DFT results

* Pu2Zn17 (space group R-3m): r²SCAN elastic constant (C11) 171 GPa, elastic constant (C12) 56.1 GPa, elastic constant (C13) 46.3 GPa, elastic constant (C33) 178 GPa, elastic constant (C44) 58.4 GPa, elastic constant (C14) -2.3 GPa
* CuZnGaSe3 (space group Cm): r²SCAN elastic constant (C46) -8.9 GPa
* NiSi (space group #12): r²SCAN elastic constant (C44) 108 GPa, elastic constant (C55) 54.8 GPa, elastic constant (C66) 97.4 GPa, elastic constant (C15) -44.8 GPa, elastic constant (C25) -13.2 GPa, elastic constant (C35) 30.1 GPa
* Ir3PtGe4 (space group Pm): r²SCAN elastic constant (C11) 381 GPa, elastic constant (C12) 143 GPa, elastic constant (C13) 133 GPa, elastic constant (C22) 215 GPa, elastic constant (C23) 142 GPa, elastic constant (C33) 262 GPa